{"compound": "cubic BaF2", "space_group": "Fm-3m", "method": "PBEsol", "cell volume (12 atoms) [Å³]": 234.2}
{"compound": "NbTaK₂O₆", "space_group": "Imm2", "method": "HSE06", "cell volume (20 atoms) [Å³]": 256.1}
{"compound": "Ni₃Ti", "space_group": "P2₁/m", "method": "PBEsol", "cell volume (Z = 4) [Å³]": 181.1, "volume per atom [Å³]": 11.32}
{"compound": "La4CuAg2Ga", "space_group": "R-3m", "method": "SevenNet-l3i5 (machine-learned potential)", "cell volume (hexagonal axes, Z = 3) [Å³]": 646.3}
{"compound": "Ba3Zr2Os2O12", "space_group": "Pn-3m", "method": "r2SCAN", "cell volume [Å³]": 537.3, "number of atoms in the cell": 38}
{"compound": "Fe₃Sc₂Si₅", "space_group": "Ibam", "method": "r2SCAN", "cell volume [Å³]": 549.6, "number of formula units Z": 4, "volume per atom [Å³]": 13.74}
{"compound": "Nb₁₅Mg₃₂AsO₇₂", "space_group": "P3", "method": "r2SCAN", "cell volume (120 atoms) [Å³]": 1284, "volume per atom [Å³]": 10.70}
{"compound": "monoclinic hafnia", "method": "CHGNet 0.3.0 (machine-learned potential)", "cell volume [Å³]": 140.5, "number of atoms in the cell": 12}
{"compound": "FeB4", "space_group": "P42/nmc", "method": "r2SCAN", "cell volume (Z = 2) [Å³]": 67.00, "volume per atom [Å³]": 6.700}
{"compound": "SnHPO₃·H₂O", "space_group": "P1", "method": "r2SCAN+rVV10", "cell volume (Z = 1) [Å³]": 102.4}
{"compound": "t-zirconium dioxide", "method": "RPBE", "cell volume [Å³]": 71.33, "number of formula units Z": 2}
{"compound": "SbICl₂", "space_group": "P2₁/m", "method": "HSE06+D3", "cell volume (Z = 2) [Å³]": 248.8}
{"compound": "indium monosulfide", "space_group": "P6₃mc", "method": "MACE-MPA-0 (machine-learned potential)", "cell volume [Å³]": 112.1, "number of atoms in the cell": 4}
{"compound": "OsMnBiO₆", "space_group": "P312", "method": "r2SCAN+U", "cell volume [Å³]": 111.4, "number of atoms in the cell": 9}
{"compound": "C15 Ir₂Gd", "method": "RPBE", "cell volume (24 atoms) [Å³]": 448.3}
{"compound": "AlGaZn₂", "space_group": "C2/m", "method": "HSE06", "cell volume (8 atoms) [Å³]": 129.3, "volume per atom [Å³]": 16.16}